First-principles data

Formula & Symmetry & Method & Result \\
\hline
BiPS4 & P-1 & r²SCAN+D4 & lowest optical vibration at Γ 43 cm⁻¹; highest vibration at Γ, with the longitudinal shift 609 cm⁻¹ \\
monoclinic Cr6InO24Rb2Tl3 & No. 12 & r2SCAN meta-GGA & electronic permittivity by r2SCAN 3.68 \\